Simulation summary

| Formula | Space group | Case | Functional | Longitudinal modulus C$_L$ as entered in AMSET [GPa] |
|---|---|---|---|---|
| SnGe4Te4Se | R3m | temperature: 600, bands: hse06, carriers: holes, doping: 19 | strained cells' stresses (r2SCAN+rVV10) | 73 |
| BeSnSb2 | I-42d | temperature: 900, bands: hse06, carriers: holes, doping: 19 | strained cells' stresses (r2SCAN+rVV10) | 100 |
| CdZnGe2P4 | I-4 | temperature: 300, carriers: holes, doping: 19 | DFT (r2SCAN) | 140 |
| LiZr2Rh2CuSn2 | R3m | temperature: 600, bands: hse06, carriers: holes, doping: 19 | strained cells' stresses (r2SCAN+rVV10) | 215 |
| Mg$_3$MoO$_6$ | R3 | - | strained cells' stresses (r2SCAN) | 256 |